Calculated properties

According to DFT (r2SCAN), Co<sub>7</sub>W (P-6m2, No. 187) (300 K) has a frequency below which heat is carried (50%) of 91 cm-1 and a frequency below which heat is carried (90%) of 209 cm-1.